Formula  Space group  Theory  Result
SrAl2Te4  I422  PET-OMat-S (machine-learned potential)  unit cell volume 479.3 Å³; number of formula units Z 2
KCd3InO5  P2/m  r2SCAN  unit cell volume 273.8 Å³; number of formula units Z 2
MoTaS$_4$  #187  rev-vdW-DF2  unit cell volume (6 atoms) 111.7 Å³; volume per atom 18.62 Å³
Pt$_2$Fe  #139  EAM (force field)  unit cell volume (Z = 2) 80.92 Å³